Computed values

Within PET-MAD-S 1.6 (machine-learned potential), GaSc$_3$N$_4$ (space group P$\bar{6}$m2) is found to have a cell volume V of 102.3 Å³ and a number of atoms in the cell of 8.